First-principles data

We ran DFT-r2SCAN on GdOs2 (space group P63/mmc) and found that its density of states at the Fermi level with spin-orbit coupling is 0.91 per eV per atom. We ran DFT-r2SCAN on ZnAu₆Ti₅ (space group Immm) and found that its density of states at the Fermi level with spin-orbit coupling is 0.69 per eV per atom. When Bi₄PtPd₂ (space group R-3m) is calculated with DFT-r2SCAN, the density of states at the Fermi level with spin-orbit coupling is 0.49 per eV per atom. We ran DFT-r2SCAN on GaPtMnTi (space group F-43m) and found that its density of states at the Fermi level with spin-orbit coupling is 0.71 per eV per atom. We ran DFT-r2SCAN on MgIrCuGa (space group F-43m) and found that its density of states at the Fermi level with spin-orbit coupling is 0.35 per eV per atom. We ran DFT-r2SCAN on SrPt5P2 (space group Immm) and found that its density of states at the Fermi level with spin-orbit coupling is 0.56 per eV per atom. We ran DFT-r2SCAN on PaN (space group Fm-3m) and found that its density of states at the Fermi level with spin-orbit coupling is 0.56 per eV per atom. We ran DFT-r2SCAN on HfTiPt2 (space group Amm2) and found that its density of states at the Fermi level with spin-orbit coupling is 0.43 per eV per atom and its cohesion energy calculated with SO coupling is 6.31 eV atom⁻¹. When Ba2TeSe3 (space group Immm) is calculated with r2SCAN+rVV10, the density of states at the Fermi level with spin-orbit coupling is 0.15 per eV per atom. We ran DFT-r2SCAN on Pt5Te4 (space group P21/c) and found that its density of states at the Fermi level with spin-orbit coupling is 0.31 per eV per atom. We ran DFT-r2SCAN on Ca3Pt7Au2 (space group R-3m) and found that its density of states at the Fermi level with spin-orbit coupling is 0.61 per eV per atom. When La3Ir2Ga4 (space group C2/m) is calculated with DFT-r2SCAN, the density of states at the Fermi level with spin-orbit coupling is 0.67 per eV per atom.